DFT results

Within SOGGA, CaZn2Al2 [Fmmm] is found to have a cell volume (20 atoms) of 371.9 Å³ and a volume per atom of 18.59 Å³. Within rev-vdW-DF2, GeSnO2 [#99] is found to have a cell volume of 64.06 Å³ and a number of formula units Z of 1. Within DFT-r2SCAN, NbAu [Cmme] is found to have a cell volume (8 atoms) of 141.2 Å³ and a volume per atom of 17.65 Å³. Sc2GeTe4 [#12] was studied in HSEsol, where its cell volume (Z = 2) equals 401.2 Å³ and its volume per atom equals 28.66 Å³. Within vdW-DF3-opt2, calcium molybdate [#125] is found to have a cell volume (12 atoms) of 152.8 Å³ and a volume per atom of 12.73 Å³. TaWMo2N4 [#156] was studied in DFT-PBEsol, where its cell volume equals 160.8 Å³, its number of atoms in the cell equals 16 and its volume per atom equals 10.05 Å³. Within r2SCAN+rVV10, Rb2SmTmS4 [#10] is found to have a cell volume of 216.9 Å³, a number of formula units Z of 1 and a volume per atom of 27.11 Å³. Sc3Ru2Pt [P4/mmm] was studied in r2SCAN+rVV10, where its cell volume equals 98.93 Å³, its number of formula units Z equals 1 and its volume per atom equals 16.49 Å³. Within r2SCAN+D3(BJ), Td-tungsten telluride is found to have a cell volume (Z = 4) of 312.7 Å³. Within PET-OMat-S (machine-learned potential), CaRuCu2 [R3m] is found to have a cell volume (hexagonal axes) of 226.8 Å³, a number of formula units Z of 3 and a volume per atom of 18.90 Å³. Within DFT-PBE, HfZrSe4 [#119] is found to have a cell volume of 325.1 Å³, a number of formula units Z of 2 and a volume per atom of 27.09 Å³. Within DFT-PBE, LiCa2IO6 [#148] is found to have a cell volume (hexagonal axes) of 364.5 Å³, a number of atoms in the cell of 30 and a volume per atom of 12.15 Å³. Within SevenNet-0 (machine-learned potential), Ni3AgC [#221] is found to have a cell volume of 56.49 Å³ and a number of formula units Z of 1. Mg7Mn5O12 [P3m1] was studied in PBE+U, where its cell volume (Z = 1) equals 248.6 Å³ and its volume per atom equals 10.36 Å³. RhNi3Cu3Al [#160] was studied in DFT-PBEsol, where its cell volume (hexagonal axes, 24 atoms) equals 276.2 Å³. Ti2Al5 [C2/m] was studied in DFT-PBEsol, where its cell volume equals 227.1 Å³ and its number of formula units Z equals 2.